{"compound": "rhombohedral MgAgCl3", "space_group": "R-3", "system": "neutral silver vacancy, 40-atom supercell, referenced to the pure elements", "method": "DFT-r2SCAN", "E_form [eV]": 1.19}
{"compound": "monoclinic Lu2NiMnO6", "space_group": "P2_1/c", "method": "r2SCAN+U", "density of states effective mass for electrons [m_e]": 3.2, "CB effective density of states at 300 K [cm^-3]": 1.5e+20, "ΔE to next CB (same spin) [eV]": 0.00, "spin splitting between the conduction band edges [eV]": 0.78, "valence-band hole effective mass [m_e]": 3.4, "hole DOS effective mass [m_e]": 3.2}
{"compound": "Pd8Ag", "space_group": "I4/mmm", "method": "DFT-r2SCAN", "DOS within ~0.2 eV of EF [states/eV per atom]": 1.343}
{"compound": "SrAl4O7(100)/NbBO4(110) heterointerface", "method": "r2SCAN+rVV10 with HSE06 band edges", "barrier height for holes going from the film to the substrate [eV]": 1.25, "barrier height for electrons going from the substrate to the film [eV]": 2.54}
{"compound": "MgZrSe3", "space_group": "P21/m", "system": "at 600 K", "method": "r2SCAN+rVV10", "a-axis phonon thermal conductivity κph [W m-1 K-1]": 0.86, "κL along b [W m-1 K-1]": 1.7, "LTC along the c-axis [W m-1 K-1]": 1.2}
{"compound": "trigonal SrB12H12", "space_group": "P31c", "method": "DFT-r2SCAN", "remark": "signs depend on the cell's orientation", "electronic contribution to the Pockels coefficient r33 [pm/V]": -1.59, "electronic contribution to the Pockels coefficient r51 [pm/V]": 0.79, "electronic contribution to the Pockels coefficient r13 [pm/V]": 0.80, "electronic contribution to the Pockels coefficient r11 [pm/V]": -0.04}
{"compound": "tetragonal MoRh", "space_group": "P4/mmm", "system": "ε_biax = -2.4% in the (001) plane", "method": "DFT (LDA)", "DOS within ~0.2 eV of EF [states/eV per atom]": 0.572, "average Fermi velocity [10⁵ m/s]": 7.027}
{"compound": "orthorhombic TaPt", "space_group": "Pmma", "method": "DFT-r2SCAN", "softest optical mode frequency at q = 0 (negative if unstable) [cm^-1]": 56.59}
{"compound": "film of fcc Co(111) on LaSe(100)", "method": "r2SCAN+rVV10", "separation work [J/m2]": 2.04, "d_min (film–substrate) [angstrom]": 2.56, "work function difference (film minus the substrate) [eV]": 2.81}
{"compound": "trigonal AgTlGeBr6", "space_group": "P312", "method": "DFT-HSE06", "softest optical mode frequency at q = 0 (negative if unstable) [cm^-1]": 10.59}
{"compound": "cubic MnPdPtAl", "space_group": "F-43m", "method": "DFT-r2SCAN", "unscreened plasma frequency [eV]": 4.82, "RMS Fermi velocity [×10⁵ m/s]": 6.23, "ρ0 × λ [×10⁻¹⁶ Ω m²]": 13.7}
{"compound": "orthorhombic Cd3ZnTeS3", "space_group": "Pmm2", "method": "DFT-PBEsol", "remark": "doubtful", "average ε∞": 7.205, "isotropically averaged refractive index n(λ → ∞)": 2.684}
{"compound": "Zr3TiPt2N", "space_group": "Fd-3m", "system": "(100) surface", "method": "DFT-r2SCAN", "γ_surf [J/m2]": 2.29}
{"compound": "RbCrVI6", "space_group": "P312", "method": "r2SCAN+U+rVV10 shifted to the HSE06 gap", "computed optical absorption onset relative to Eg [eV]": 0.03, "direct absorption edge (α = 10 μm⁻¹) [eV]": 1.88, "α at 589 nm (direct transitions only) [per μm]": 1.2, "ideal solar cell efficiency for a 0.5 μm thick absorber with direct absorption only [%]": 23.4}
{"compound": "MgFeSiO4 olivine", "system": "for T = 600 K", "method": "r2SCAN+U", "a-axis phonon thermal conductivity κph [W m-1 K-1]": 2.1, "κL along b [W m-1 K-1]": 4.5, "LTC along the c-axis [W m-1 K-1]": 4.3}
{"compound": "trigonal CsMnPuI6", "space_group": "P312", "method": "DFT-HSE06", "computed electronic band gap [eV]": 2.89}
{"compound": "tetragonal K3Mn2Br2F5", "space_group": "I4/mmm", "method": "r2SCAN+U", "computed smallest valence-to-conduction band separation at the same k-point [eV]": 4.59}
{"compound": "orthorhombic CaHBr", "space_group": "Cmcm", "method": "DFT-HSE06", "computed electronic band gap [eV]": 5.40}
{"compound": "orthorhombic Fe5NiPt4", "space_group": "Pmmm", "method": "DFT-r2SCAN", "local magnetic moment on Ni [μB]": 0.85}
{"compound": "Sr on AlSb(110)", "method": "r2SCAN with HSE06 band edges", "remark": "this method failed a lab check: a barrier's change between two contacts on one III–V crystal; this method failed a lab check: a barrier's change between two nitrides or other such compounds on Si or Ge", "electron barrier height [eV]": 0.67, "hole barrier height [eV]": 0.90}
{"compound": "α-cristobalite GeO2", "space_group": "P41212", "system": "N on O's site", "method": "r2SCAN with HSE06 band edges", "zero-phonon line energy E_ZPL for capture of a hole by the defect with charge -1 [eV]": 3.47, "relaxation energy E_rel (hole capture, initial charge -1) [eV]": 1.07, "mean energy of the phonons coupled to hole capture by a centre of charge -1 [meV]": 71, "lower bound on the Huang–Rhys factor S for hole capture in charge state -1": 15.1, "classical NMP hole-capture barrier (initial charge state -1) [eV]": 1.35, "free-to-bound emission peak (radiative hole capture, initial q = -1) [eV]": 2.41}
{"compound": "NiRhZnIn", "space_group": "F-43m", "method": "DFT-r2SCAN", "ε2^inter(0.5 eV)": 34, "ε2^inter(0.75 eV)": 21, "ε2^inter(1 eV)": 17, "ε2^inter(1.25 eV)": 16, "ε2^inter(1.5 eV)": 18, "ε2^inter(2 eV)": 14}
{"compound": "α-quartz-type BeF2", "method": "DFT-r2SCAN", "Fröhlich α (electrons)": 2.44, "polaronic binding energy of a conduction electron [meV]": 270, "polaron effective mass m*p (electron) [m_e]": 1.1, "effective longitudinal optical phonon frequency [meV]": 107}
{"compound": "hexagonal ZrMoMgC", "space_group": "P6_3mc", "method": "DFT-PBEsol", "DOS within ~0.4 eV of EF [states/eV per atom]": 0.706, "maximum zone-centre vibrational frequency of the computational cell [cm^-1]": 645.4}